Computed values

With DFT-r2SCAN, we obtain for LaPdZn2Ga (Imm2) a minimum zinc–gallium bond distance d_min of 2.47 Å, a minimum palladium–gallium bond distance d_min of 2.52 Å, a minimum Zn–Zn interatomic distance of 2.54 Å and a minimum lanthanum–palladium bond distance d_min of 3.24 Å.
Calculations on In vacancy in In2SnO5 (Cmcm) (in the growth that favours it most) with r2SCAN with HSE06 band edges (remark: further charges may be stable) yield a formation energy (EF = Eg/2) of 5.74 eV.
Calculations on a (10-10)-oriented surface of Ti5Si (R32) (film thickness 7.2 Å) with DFT-HSE06 yield a D(E) averaged from about 0.2 eV below to about 0.2 eV above EF of 0.684 states/eV per atom.
Calculations on a substitutional tin impurity complexed with carbon in an interstitial position in diamond cubic Si (Fd-3m) with DFT-HSE06 yield a binding energy of the complex for p-type limit, EF = Ev (energy cost of separating the pair) of 0.41 eV, a binding energy of the complex for EF = Ev + Eg/2 (energy cost of separating the pair) of 0.41 eV, a binding energy of the complex for n-type limit, EF = Ec (energy cost of separating the pair) of 0.36 eV and a binding energy of the complex for neutral pair from neutral constituents (energy cost of separating the pair) of 0.41 eV.